Simulation summary

* orthorhombic Ti<sub>3</sub>GeO in Cmcm: r2SCAN volume of the unit cell 267.5 Å³, number of atoms in the cell 20
* trigonal Co<sub>3</sub>Ru<sub>5</sub> in P3m1: r2SCAN (remark: doubtful) unit cell volume 101.2 Å³, number of atoms in the cell 8
* orthorhombic GaInSc<sub>2</sub>N<sub>4</sub> in Pmm2: PBE unit cell volume 92.56 Å³, number of formula units Z 1, volume per atom 11.57 Å³
* tetragonal NiZrSi<sub>2</sub> in P4mm: r2SCAN cell volume V (Z = 1) 60.23 Å³, volume per atom 15.06 Å³
* monoclinic AuCoTi<sub>2</sub> in P2<sub>1</sub>/m: r2SCAN unit cell volume (8 atoms) 121.3 Å³, volume per atom 15.16 Å³
* cubic ZrHfSr<sub>2</sub>O<sub>6</sub> in Fm-3m: r2SCAN unit cell volume 564.8 Å³, number of formula units Z 4, volume per atom 14.12 Å³
* Nb10Ge7 in P-31m: r2SCAN unit-cell volume 284.4 Å³, number of atoms in the cell 17
* trigonal Ge<sub>3</sub>Si<sub>5</sub> in P3m1: Tersoff (force field) unit cell volume 167.6 Å³, number of formula units Z 1
* NdRh2Cd in Pmma: r2SCAN volume of the unit cell (Z = 2) 164.7 Å³
* orthorhombic CrTi<sub>3</sub>N<sub>4</sub> in Cmmm: PBEsol conventional cell volume 144.6 Å³, number of atoms in the cell 16, volume per atom 9.038 Å³
* tetragonal Pd<sub>9</sub>MnTa<sub>2</sub> in P4/mmm: PBEsol unit cell volume 177.8 Å³, number of formula units Z 1, volume per atom 14.81 Å³
* Ba3SrO3 in R3m: HSE06 unit-cell volume (hexagonal axes) 635.2 Å³, number of atoms in the cell 21
* TiCu2Al in P4/mmm: LAK conventional cell volume (4 atoms) 56.52 Å³, volume per atom 14.13 Å³
* tetragonal Hg<sub>4</sub>Na in I4/m: r2SCAN unit cell volume (10 atoms) 250.9 Å³
* orthorhombic ZnPtNb<sub>2</sub> in Pmmm: r2SCAN unit cell volume 64.12 Å³, number of atoms in the cell 4
* trigonal ZnPd<sub>2</sub>Mg<sub>6</sub> in P-3m1: HSE06 unit cell volume 162.3 Å³, number of formula units Z 1